Calculated properties

compound & symmetry & case & theory & result \\
\hline
NbPdS2 & P63/mmc & - & r2SCAN & volume 18 Å³/atom \\
Sc$_3$P$_2$Te & P-3m1 & - & r2SCAN & shear modulus 62.3 GPa; Young's modulus 152 GPa; Poisson ratio 0.22; density 4.31 g/cm³; hydrostatic bulk modulus 89.7 GPa; universal anisotropy index 0.27 \\
CrB-type NbB & - & 3d core orbital of niobium, reference: niobium, in space group 229 & r2SCAN & binding energy from the Fermi level 203.15 eV; binding energy shift 0.85 eV; initial state part of the shift 0.64 eV; screening part of the shift 0.21 eV \\
ScNi$_2$Ac$_3$O$_9$ & P-3m1 & - & r2SCAN+U & net moment 0.1 μB/atom \\